crystal  space group  theory  result
BeO  F-43m  r2SCANh  volume of the unit cell (Z = 4) 54.32 Å³
Ca2SnO4 (calcium orthostannate)  Pbam  PBEsol  volume of the unit cell 181.6 Å³; number of formula units Z 2
TlH3Se  P21/c  r2SCAN+rVV10  volume of the unit cell 362.8 Å³; number of atoms in the cell 20
Bi3AsTe2  C2/c  r2SCAN+rVV10  volume of the unit cell 739.4 Å³; number of formula units Z 4
half-Heusler MgNaP  F-43m  PET-OMat-S (machine-learned potential)  volume of the unit cell 257.7 Å³; number of formula units Z 4
TlMnVCl6  C2  r2SCAN+U+rVV10  volume of the unit cell (18 atoms) 488.3 Å³
khatyrkite (CuAl2)  -  EAM (force field)  volume of the unit cell 189.1 Å³; number of formula units Z 4
NbMnNiAl  F-43m  LDA  volume of the unit cell (Z = 4) 204.2 Å³; volume per atom 12.76 Å³
AlCuRh2  P4/mmm  PBEsol  volume of the unit cell (4 atoms) 51.21 Å³
In2B2As3Sb  Cm  PBEsol  volume of the unit cell (Z = 2) 335.2 Å³
Cu3Ni4Co3  P3m1  r2SCAN  volume of the unit cell 108.3 Å³; number of atoms in the cell 10
C18H14O2  P-1  r2SCAN+rVV10  volume of the unit cell (Z = 2) 607.9 Å³
L10 GaMn  -  r2SCAN  volume of the unit cell 28.24 Å³; number of atoms in the cell 2
Al6LuY  P-6m2  PET-OMat-S (machine-learned potential)  volume of the unit cell (Z = 1) 154.4 Å³
GaZn2LaAs  P4/nmm  PBE  volume of the unit cell (10 atoms) 205.4 Å³
MgCl2 (magnesium chloride)  Fm-3m  rVV10  volume of the unit cell 256.6 Å³; number of atoms in the cell 12; volume per atom 21.38 Å³
RuIr5Ta2Si4  I4/mmm  PBEsol  volume of the unit cell (24 atoms) 328.1 Å³
AlCuTi2  Pmmm  rev-vdW-DF2  volume of the unit cell 60.49 Å³; number of atoms in the cell 4
InAg4La  Cmmm  PBEsol  volume of the unit cell 253.8 Å³; number of formula units Z 2
HfIrPdZn  F-43m  r2SCAN  volume of the unit cell 252.0 Å³; number of atoms in the cell 16
Th2CsI5  P-1  r2SCAN+rVV10  volume of the unit cell (16 atoms) 674.4 Å³
HgMg3S2Te2  P3m1  HSE06  volume of the unit cell 227.0 Å³; number of formula units Z 1
Si3GeC4  Amm2  GFN1-xTB (tight binding)  volume of the unit cell 193.7 Å³; number of atoms in the cell 16
AlIn  Cmmm  LDA  volume of the unit cell 82.27 Å³; number of formula units Z 2